DFT results

Task: estimate the vdW-DF2 result for cubic La-Ir compound LaIr₂ [Fd3̄m].
Answer: volume of the unit cell 507.8 Å³ and number of atoms in the cell 24